Computed values

orthorhombic LiZr2N3 (space group #63) / AMSET without the carriers' screening of phonons (r²SCAN's bands fitted to HSE06's, with spin-orbit coupling) / AMSET-calculated hole mobility μ_h at 600 K: 42 cm²/Vs / peak thermoelectric power factor (PF) for holes calculated with AMSET at 600 K: 11.3 μW/(cm K²) / AMSET-predicted Seebeck coefficient α at n_h = 10¹⁹ cm⁻³ and T = 600 K: 347 uV/K / ZT_max (p-type, T = 600 K, κ_ph assumed): 0.53 / AMSET-calculated p-type mobility at 600 K along the axis with the second-highest mobility: 43 cm²/Vs / polar optical phonon scattering rate of holes in the pure crystal at 600 K: 80.9 per ps
tetragonal MgBeSn2P4 (space group #82) / AMSET without the carriers' screening of phonons (r²SCAN's bands fitted to HSE06's, with spin-orbit coupling) / AMSET-calculated hole mobility μ_h at 600 K: 55 cm²/Vs / peak thermoelectric power factor (PF) for holes calculated with AMSET at 600 K: 36.5 μW/(cm K²) / AMSET-predicted Seebeck coefficient α at n_h = 10¹⁹ cm⁻³ and T = 600 K: 421 uV/K / ZT_max (p-type, T = 600 K, κ_ph assumed): 1.00 / AMSET-calculated p-type mobility at 600 K along the axis with the second-highest mobility: 57 cm²/Vs / polar optical phonon scattering rate of holes in the pure crystal at 600 K: 51.5 per ps